Calculated properties

Crystal & Space group & Method & Largest altermagnetic band splitting [eV] & Mean altermagnetic spin-splitting energy ⟨ΔE⟩ [eV] & E(lowest non-altermagnetic order) − E(lowest altermagnetic order) [meV per magnetic atom] \\
\hline
titanium vanadium oxide (Ti$_{3}$V$_{2}$O$_{8}$) & P4$_{2}$/nnm & r²SCAN+U & 0.21 & 0.037 & 9.7 \\